Task: estimate the DFT (r2SCAN) result for InZnMg5 in No. 123.
Answer: cell volume (7 atoms) 155.0 Å³ and volume per atom 22.15 Å³

Task: estimate the SCAN result for Ga4In2P3As3 in No. 8.
Answer: cell volume 555.5 Å³ and number of atoms in the cell 24

Task: estimate the PET-OMat-S (machine-learned potential) result for CuCo in No. 51.
Answer: cell volume 45.58 Å³, number of atoms in the cell 4 and volume per atom 11.39 Å³

Q: What does DFT (r2SCAN) give for TiIrCoAl in F-43m?
A: The cell volume is 215.4 Å³ and the number of atoms in the cell is 16.

Task: estimate the PBE+D3(BJ) result for SnPt2S3Se3 in Cm.
Answer: cell volume 371.6 Å³, number of atoms in the cell 18 and volume per atom 20.64 Å³

Q: What does DFT (r2SCAN) give for HoGa2 in P6/mmm?
A: The cell volume is 61.23 Å³, the number of atoms in the cell is 3 and the volume per atom is 20.41 Å³.

Q: What does PET-OMat-S (machine-learned potential) give for AgGaTe2 in Pmn21?
A: The cell volume (Z = 2) is 257.1 Å³.

Q: What does r²SCAN+rVV10 give for C14 ScFe2 in P63/mmc?
A: The cell volume (12 atoms) is 173.2 Å³ and the volume per atom is 14.43 Å³.

Q: What does hybrid DFT (HSE06) give for Pb3SnSe4 in C2/m?
A: The cell volume (Z = 2) is 461.7 Å³.

Task: estimate the AM05 result for RbInS2 in C2/c.
Answer: cell volume (Z = 16) 1935 Å³

Task: estimate the DFT-PBE result for Ti2CaPbO6 in No. 121.
Answer: cell volume 240.2 Å³, number of atoms in the cell 20 and volume per atom 12.01 Å³

Q: What does DFT-PBEsol give for Al2Cu4AgNi in No. 160?
A: The cell volume (hexagonal axes, Z = 3) is 300.8 Å³ and the volume per atom is 12.53 Å³.

Task: estimate the SevenNet-l3i5 (machine-learned potential) result for SnNi3N in No. 221.
Answer: cell volume (Z = 1) 59.42 Å³

Task: estimate the DFT-PBEsol result for Ga3PAs2 in No. 139.
Answer: cell volume (12 atoms) 215.1 Å³

Q: What does DFT (r2SCAN) give for NiAu2Ba in No. 166?
A: The cell volume (hexagonal axes) is 288.9 Å³, the number of atoms in the cell is 12 and the volume per atom is 24.08 Å³.

Q: What does AM05 give for Ru2Sc3Mg in No. 123?
A: The cell volume (6 atoms) is 110.8 Å³.